Computed values

Y2CuAl3 [P63/mmc, hexagonal]
functional: PBEsol
conventional cell volume: 225.7 Å³
number of formula units Z: 2

Ni3Ta7O19 [P63/m, hexagonal]
functional: r2SCAN
conventional cell volume: 675.7 Å³
number of atoms in the cell: 58

D011 NiAl3
functional: PBE
conventional cell volume: 235.6 Å³
number of formula units Z: 4

Sr2ScTaO6 [Amm2]
functional: MACE-MPA-0 (machine-learned potential)
conventional cell volume: 275.5 Å³
number of atoms in the cell: 20